First-principles data

C16H9F4IN4O (space group #2) was studied in r2SCAN+rVV10, where its zz component of the O electric-field-gradient tensor in its principal axis system equals 15.4 ×10²¹ V/m², its ηQ(O) equals 0.38, its magnitude of the O quadrupole coupling constant equals 9.53 MHz, its max. NQR freq. (O) equals 2.78 MHz, its zz component of the I electric-field-gradient tensor in its principal axis system equals 130 ×10²¹ V/m² and its ηQ(I) equals 0.07.
AcCoO3 (space group Pm-3m) was studied in r2SCAN, where its gravimetric O2 uptake in the first step equals 4.0 %.
Sr2AgAu3Ga4 (space group P-4m2) was studied in r2SCAN (remark: metallic, and in good metals electrons carry most of the heat), where its bulk/shear modulus ratio equals 2.89, its P-wave velocity VP equals 3.49 km/s, its S-wave velocity VS equals 1.70 km/s, its average acoustic velocity equals 1.91 km/s, its Debye temperature equals 205 K and its amorphous limit of the lattice thermal conductivity equals 0.50 W m-1 K-1.
Cd2MgSe5Zn2 (space group #44) was studied in DD-RSH-CAM, where its calculated lowest direct bandgap equals 2.595 eV.
Within r2SCAN+rVV10, a hafnium disulfide/palladium disulfide heterobilayer is found to have an interfacial binding energy (Eb) of 14.4 meV/Å^2, a separation between the two sheets of 3.23 Å and an interface dipole potential step of 0.0769 eV.
Hole transport in MgRuSn4 (space group #140) was studied in r2SCAN + spin-orbit coupling (remark: The undoped crystal's own electrons and holes change the coefficient by 10 μV/K or more up to 10²¹ per cm³ at 300 K, up to 10²¹ at 600 K and up to 10²¹ at 900 K, and the second set's often at heavier doping and lower temperature too. Those values, of which some even have their sign reversed, hang on the overlap, and on giving electrons and holes the same relaxation time. HSE06 gives these bands no gap), where its thermoelectric power at 900 K and a carrier density of 1e+18 cm⁻³ equals -1 μV/K, its thermoelectric power at 900 K and a carrier density of 1e+19 cm⁻³ equals -1 μV/K, its thermoelectric power at 900 K and a carrier density of 1e+20 cm⁻³ equals 1 μV/K and its thermoelectric power at 900 K and a carrier density of 1e+21 cm⁻³ equals 15 μV/K.
A (1 0 0)-oriented surface of C14H28CoN2O12 (space group #2) (H termination above C) was studied in r2SCAN+U+rVV10, where its unoccupied surface-state position below the conduction band edge equals 0.32 eV and its tensile surface stress τ averaged over in-plane directions equals 0.2 N/m.
Within r2SCAN + spin-orbit coupling, AgBi2ClSe3 (space group #11) (remark: The undoped crystal's own electrons and holes change the coefficient by 10 μV/K or more up to 10¹⁸ per cm³ at 600 K and up to 10¹⁹ at 900 K, and the second set's often at heavier doping and lower temperature too. Those values hang on the gap, and on giving electrons and holes the same relaxation time. r2SCAN usually makes a gap too narrow. HSE06 gives these bands a gap of 0.81 eV) is found to have a Seebeck coefficient at zero doping and 300 K with 1/τ(E) ∝ DOS(E) of -813 μV/K, a Seebeck coefficient at zero doping and 600 K with 1/τ(E) ∝ DOS(E) of -385 μV/K and a Seebeck coefficient at zero doping and 900 K with 1/τ(E) ∝ DOS(E) of -227 μV/K.
ScZr2 (space group #63) was studied in r2SCAN, where its Sc 3d PDOS at EF (states/eV/Sc atom) equals 0.72 and its Zr 4d PDOS at EF (states/eV/Zr atom) equals 0.74.
Within MACE-MPA-0 (machine-learned potential), Ge3O8Si (space group #81) (biaxial ε∥ = +1.2%, (001) plane) (remark: without LO-TO splitting) is found to have a highest Γ-point phonon frequency of 986 cm⁻¹.
F3Np (space group #194) was studied in r2SCAN, where its energy of cohesion equals 5.90 eV per atom, its mass density equals 9.12 g/cc and its ΔEf with SOC equals -4.082 eV per atom. As measured, F3Np (P-3c1) has a density of 9.12 g/cm³ (298 K).
Within HSE06, Cl6GaKZr (space group #102) is found to have a calculated band gap Eg of 3.65 eV.
Within r2SCAN, RuSc2Zn (space group #225) is found to have an electron occupation of the 3d subshell per scandium atom of 2.0, a mean energy of the filled scandium 3d states measured from the Fermi level of -1.87 eV, an electron occupation of the 4d subshell per ruthenium atom of 7.6, a mean energy of the filled ruthenium 4d states measured from the Fermi level of -2.06 eV, an electron occupation of the 3d subshell per zinc atom of 9.9 and a mean energy of the filled zinc 3d states measured from the Fermi level of -7.41 eV.
Within r2SCAN, Pt8Zn (space group #139) is found to have an ε1 at 633 nm of -18 and an Im(ε) at 633 nm of 22.
LiMg3Zn (space group Cmcm) was studied in r2SCAN, where its Zn 3d PDOS at EF (states/eV/Zn atom) equals 0.002.
Within MACE-MPA-0 (machine-learned potential), Ca6Si2SO (space group C2/m) is found to have a formation energy per atom of -1.20 eV per atom.